Calculated properties

At the r2SCAN level, GaInNAs (No. 8) shows a D<sub>calc</sub> of 6.037 g/cm^3, an average distance from each atom to its closest neighbor of 2.166 Å, a length of lattice vector a of 12.37 Å, a b of 3.750 Å, a lattice constant c of 6.585 Å and a lattice angle β of the conventional cell of 99.98 degrees.

At the r²SCAN with HSE06 band edges level, V on W's site in Ba2CaWO6 (I4/m) (remark: further charges may be stable) shows a ZPL of the conduction-band-to-defect transition (initial charge state 0) of 3.00 eV, a relaxation energy for electron capture in charge state 0 of 1.42 eV, a mean phonon energy E<sub>ph</sub> for capture of an electron by the 0 charge state of 53 meV, a lower bound on the Huang–Rhys factor S for electron capture in charge state 0 of 26.8, a classical barrier for nonradiative electron capture in the 0 charge state of 0.44 eV and a peak emission energy E<sub>em</sub> for electron capture at charge 0 (if radiative) of 1.58 eV.